compound	symmetry	method	result
C22H10F8	P21/c	r2SCAN+rVV10	unit cell volume (Z = 2) 790.4 Å³
Li3VS3Se	R3m	r²SCAN	unit cell volume (hexagonal axes) 643.1 Å³; number of formula units Z 3
Mg2Cd3STe4	R3m, rhombohedral	GGA-PBEsol	unit cell volume (hexagonal axes) 948.7 Å³; number of atoms in the cell 30
A15 Mo3Ge	Pm-3n, cubic	MS1	unit cell volume (Z = 2) 119.3 Å³; volume per atom 14.91 Å³
Hf3Te2Se	R32, rhombohedral	r2SCAN+SOC	unit cell volume (hexagonal axes, 18 atoms) 397.6 Å³
Ni5Cu3Al4	P3m1, trigonal	SevenNet-0 (machine-learned potential)	unit cell volume (Z = 1) 142.7 Å³
NaAsNF	R3m, rhombohedral	PET-MAD-S 1.6 (machine-learned potential)	unit cell volume (hexagonal axes, Z = 3) 154.2 Å³; volume per atom 12.85 Å³
Lu3Pt3InSn2	Amm2	PET-OMAD-S (machine-learned potential)	unit cell volume (Z = 2) 366.5 Å³
Cd3Se3O10	P2_1, monoclinic	MACE-MPA-0+D3(BJ) (machine-learned potential)	unit cell volume 465.9 Å³; number of formula units Z 2
PdAl4Si	R-3m, rhombohedral	GGA-PBEsol	unit cell volume (hexagonal axes) 313.2 Å³; number of atoms in the cell 18; volume per atom 17.40 Å³
stannite Ag2CdGeSe4	I-42m	r²SCAN	unit cell volume 423.0 Å³; number of formula units Z 2; volume per atom 26.44 Å³
Na3ScF6	P21/c	PET-MAD-S 1.6 (machine-learned potential)	unit cell volume 257.1 Å³; number of atoms in the cell 20
Bi2TeS5	Cmcm, orthorhombic	r2SCAN+rVV10	unit cell volume 976.0 Å³; number of formula units Z 4
YAg2Zn2(AsO4)3	I4_1/acd, tetragonal	r²SCAN	unit cell volume (160 atoms) 1926 Å³
diamond cubic Si	-	LAK	unit cell volume 162.9 Å³; number of atoms in the cell 8
LaS2	Pma2	MACE-MPA-0 (machine-learned potential)	unit cell volume (Z = 4) 276.5 Å³; volume per atom 23.04 Å³
Ti4NbN5	Immm	GGA-PBEsol	unit cell volume (Z = 2) 191.2 Å³
Dy2ScNbO7	Imma, orthorhombic	r²SCAN	unit cell volume 550.9 Å³; number of atoms in the cell 44
Ni3Fe	I4/mmm, tetragonal	EAM (force field)	unit cell volume (8 atoms) 88.73 Å³; volume per atom 11.09 Å³
ZrTiSn2S8	C2/m, monoclinic	GGA-PBEsol	unit cell volume 529.9 Å³; number of formula units Z 2
Mn2FePdNi2	P4mm, tetragonal	GGA-PBEsol	unit cell volume 73.68 Å³; number of atoms in the cell 6
LaAl2	P6/mmm, hexagonal	GGA-PBEsol	unit cell volume (Z = 1) 70.38 Å³
Ag2HgSiTeS3	Cm, monoclinic	r2SCAN+rVV10	unit cell volume (Z = 2) 379.8 Å³
NaLiMg2F6	Amm2, orthorhombic	r²SCAN	unit cell volume 208.5 Å³; number of formula units Z 2
MgIn2F4	P42/mbc	r2SCAN+rVV10	unit cell volume (Z = 4) 476.0 Å³; volume per atom 17.00 Å³
KNaFeF4	Amm2, orthorhombic	SevenNet-l3i5 (machine-learned potential)	unit cell volume (14 atoms) 219.5 Å³
Ca2BiTaO6	C2/m, monoclinic	GGA-PBEsol	unit cell volume 276.4 Å³; number of atoms in the cell 20
Ta5Hg	P4/mmm, tetragonal	GGA-PBEsol	unit cell volume (Z = 1) 108.9 Å³
BaCa2MgSi2O8	P-3, trigonal	r2SCAN+rVV10	unit cell volume (Z = 1) 171.5 Å³
AsP	C2/m	r2SCAN+D3(BJ)	unit cell volume 168.3 Å³; number of formula units Z 4
LiZrRhGe	F-43m	HSE	unit cell volume (Z = 4) 238.6 Å³
Cd2HgS2Se	Imm2	PBEsol+U	unit cell volume (12 atoms) 314.0 Å³